Calculated properties

Nd$_{2}$O$_{2}$Te in I4/mmm, no. 139 / HSE06 (remark: 4f levels left out) / calculated E$_{g}$^dir: 2.96 eV / calculated band-gap energy (incl. SOC): 2.16 eV / calculated E$_{g}$^dir (with SOC): 2.69 eV
ZnF$_{2}$·2H$_{2}$O in C2/m, no. 12 / HSE06 / calculated E$_{g}$^dir: 6.89 eV / calculated band-gap energy (incl. SOC): 6.75 eV